Calculated properties

1. La8SbAs4S3 [R-3m]: MACE-MPA-0 (machine-learned potential) cell volume (hexagonal axes) 1379 Å³, number of atoms in the cell 48, volume per atom 28.73 Å³
2. hexagonal WC [P-6m2]: SevenNet-l3i5 (machine-learned potential) cell volume (Z = 1) 21.19 Å³
3. GaHCl [I4/mmm]: r2SCAN (remark: doubtful: two programs disagree under PBEsol) cell volume 310.4 Å³, number of atoms in the cell 12
4. OsIrLi2O6 [R3]: PBEsol cell volume (hexagonal axes, 30 atoms) 291.1 Å³
5. CdB3O3(OH)5·H2O [P-1]: r²SCAN+rVV10 cell volume 329.2 Å³, number of formula units Z 2, volume per atom 8.230 Å³
6. SnNiLa2 [R3m]: HSE06 cell volume (hexagonal axes, 12 atoms) 319.5 Å³
7. Co3CuAl4 [P2/m]: MACE-MPA-0 (machine-learned potential) cell volume 97.42 Å³, number of formula units Z 1
8. Ta2TeSe3 [P3m1]: r²SCAN+rVV10 cell volume 142.3 Å³, number of formula units Z 1
9. MoCuCsS4 [I-4]: r2SCAN cell volume 380.8 Å³, number of atoms in the cell 14
10. Al5Mn6Ti [Immm]: r2SCAN cell volume (Z = 2) 341.8 Å³
11. Ga2S3 [Cm]: LDA cell volume 449.3 Å³, number of atoms in the cell 20
12. Al2Cu3Th [Cmmm]: r2SCAN cell volume 196.8 Å³, number of formula units Z 2